First-principles data

Formula, Symmetry, Case, Functional, Remark, Result
amorphous zinc silicon gallium oxide (Zn0.66Si0.22Ga0.12O1.28), -, -, r2SCAN+rVV10, a learned potential made the glass, "vibrational specific heat (harmonic, T = 500 K) 0.635 J/g·K; vibrational specific heat (harmonic, T = 600 K) 0.659 J/g·K"
NiGeO2, "Pnma, orthorhombic", -, DFT-HSE06, -, volume 14.7 Å3/atom
Cs2SCl6, "Fm-3m, cubic", -, DFT-PBEsol, -, frequency of the lowest Γ-point optical mode (negative values denote imaginary frequencies) 50.72 cm^-1; mean electronic dielectric constant ε_∞ 3.547; directionally averaged long-wavelength refractive index 1.883; optical anisotropy Δn (n_e − n_o) 0.000
film of P-3m1 Ta2C(01-11) on Fm-3m MgO(100), -, -, r2SCAN+rVV10, -, d_min (film–substrate) 2.16 angstrom; interface dipole (ID) 1.89 eV
In4AlP4As, "Imm2, orthorhombic", (010) in-plane biaxial strain of -1.5%, PET-OMAD-S (machine-learned potential), -, strain energy E_s 4.461 meV atom⁻¹; mean in-plane stress σ_∥ (positive = tensile) -1.909 GPa
Sc2Co2MnFeGe4, C222, -, DFT-r2SCAN, not the ground state, net magnetization 0.88 μ_B/atom
Sc6NiGa5, "Cmmm, orthorhombic", -, DFT-r2SCAN, -, avg. Bader charge (Sc) 1.41 e; avg. Bader charge (Ni) -1.39 e; avg. Bader charge (Ga) -1.42 e
Ru5GeSi4, "P4/mmm, tetragonal", -, DFT-HSE06, -, calculated band gap 0.00 eV
Sr2AgGa, "P21/m, monoclinic", -, DFT-r2SCAN, -, plasma frequency 2.63 eV; Fermi velocity v_F (rms) 3.97 ×10⁵ m/s; λ × ρ_0 32.2 ×10⁻¹⁶ Ω m²; lowest free-carrier plasma energy 1.45 eV; plasma frequency along the direction where it is highest 3.99 eV; ρλ along the most favorable axis 15.6 ×10⁻¹⁶ Ω m²
CrVSe3, "P21/m, monoclinic", -, r2SCAN + spin-orbit coupling, -, orbital moment μ_L of V for b-axis magnetisation -0.020 μB
Ni12InSb3, "P4/mmm, tetragonal", -, DFT-r2SCAN, -, absorption cross section per unit volume of a small sphere in water from 400 to 700 nm 21 μm²/μm³; absorption cross section per unit volume of a small sphere in water from 700 to 1350 nm 3.1 μm²/μm³
marcasite-type FeP2, "Pnnm, orthorhombic", -, DFT-r2SCAN, -, elastic stiffness C11 447 GPa; elastic stiffness C12 80.9 GPa; elastic stiffness C13 121 GPa; elastic stiffness C22 487 GPa; elastic stiffness C23 30.5 GPa; elastic stiffness C33 325 GPa